r²SCAN gives orthorhombic Mg5Au (space group Cmcm) a 5d-projected local density of states at the Fermi level per eV per gold atom of 0.031.
r²SCAN gives cubic CuMn4S8 (space group F-43m) a mean Bader effective charge Q_B of Cu of 0.62 e, a mean Bader effective charge Q_B of Mn of 1.35 e and a mean Bader effective charge Q_B of S of -0.75 e.
r²SCAN with HSE06 band edges gives a missing Ir atom in orthorhombic IrSbS (space group Pbca) a no. of unpaired electrons for defect charge 0 of 1, a no. of unpaired electrons for defect charge -1 of 0.00, a no. of unpaired electrons for defect charge -2 of 1 and a no. of unpaired electrons for defect charge -3 of 0.00.
r²SCAN + SOC gives Rb2Ga2O(OH)6 (space group Aea2) a SOC-induced valence-band spin splitting of 3 meV and a CB spin splitting of 0.00 meV.
r²SCAN gives triclinic Au2RuO5 (space group P1) a ρ of 5.95 g/cm3, an E_hull (compound itself excluded from the hull) of 177 meV/atom and a cohesive energy (E_coh) of 3.78 eV atom⁻¹.
MACE-MPA-0 (machine-learned potential) gives hexagonal Ni3InSi2 (space group P6/mmm) a lowest zone-center optical phonon frequency (negative if imaginary) of 47.11 1/cm.
HLE17 gives a C dopant on an O site in cubic RuO2 (space group Pa-3) (1 in 16) a N(E) within ~0.4 eV of E_F of 0.575 states/eV per atom.
r²SCAN+rVV10 gives SnIr2Se5 (space group P2/m) a centroid of the occupied Se 4p PDOS (E_VBM = 0) of -3.68 eV.